DFT results

- Cr₂P (112̄1) (P6̄2m), terminated by 2 P over 2 Cr and, on the other side, terminated by CrP over Cr: r2SCAN mean tensile surface stress averaged over directions 0.7 N/m